Computed values

Compound & Space group & Method & Result \\
\hline
D022 Al3Ta & - & r²SCAN & volume of the unit cell (Z = 2) 125.1 Å³ \\
Bi2InO4Br & P4/mmm & r2SCANh & unit cell volume (8 atoms) 134.0 Å³ \\
V8Pd & I4/mmm & GGA-PBEsol & cell volume V (18 atoms) 235.7 Å³ \\
Fr2ZnSe2 & Ibam & r2SCAN+rVV10 & unit cell volume 728.2 Å³; number of formula units Z 4 \\
Sr2PdZn & R3m & PET-OMat-S (machine-learned potential) & unit cell volume (hexagonal axes, 12 atoms) 428.6 Å³; volume per atom 35.71 Å³ \\
Pd2RaBa3O6 & C2 & r2SCAN+rVV10 & unit-cell volume 422.2 Å³; number of formula units Z 2; volume per atom 17.59 Å³ \\
Ag2Mg2Ca & I4/mmm & vdW-DF2 & unit cell volume (Z = 2) 245.6 Å³ \\
Dy2O2Te & I4/mmm & GGA-PBE & unit cell volume (Z = 2) 198.1 Å³ \\
AgCs2SbF6 & Fm-3m & CHGNet 0.3.0 (machine-learned potential) & conventional cell volume 819.6 Å³; number of atoms in the cell 40 \\
Pt2PdB & Imma & r²SCAN & volume of the unit cell 216.5 Å³; number of formula units Z 4 \\
As2TeS2 & Pnma & r2SCAN+rVV10 & cell volume V (Z = 4) 488.0 Å³ \\
TiCu2O3 & C2/m & r²SCAN & unit-cell volume (24 atoms) 275.0 Å³ \\
ZrW2TaC4 & C2/m & r²SCAN & cell volume V (16 atoms) 178.2 Å³ \\
GaZnTi & P6_3/mmc & GGA-PBEsol & unit cell volume 88.81 Å³; number of formula units Z 2 \\
LuBi3O4Se2 & Cm & HSE06+D3 & unit-cell volume 365.2 Å³; number of atoms in the cell 20 \\
HfNiS3 & P2_1/m & r2SCAN+rVV10 & volume of the conventional unit cell 1475 Å³; number of atoms in the cell 80 \\